Crystal	Space group	Functional	Remark	Energy of mixing from Rb2TeBr6 and Rb2TeCl6 in the I4/m structure [meV/atom]
Rb₂TeBr₃Cl₃	Cm, monoclinic	rev-vdW-DF2	doubtful: it includes the strain energy of another functional's geometry	5.690